SnGe in I4̄m2; LDA; unit cell volume: 88.11 Å³; number of formula units Z: 2
Fe14AlSi in P4/mmm; r²SCAN; unit cell volume (16 atoms): 187.5 Å³
Nb3N5 in Cmcm; PET-OMAD-S (machine-learned potential); unit cell volume (Z = 4): 405.3 Å³
LiTi₂N₃ in Cmcm; r²SCAN; unit cell volume: 266.9 Å³; number of formula units Z: 4; volume per atom: 11.12 Å³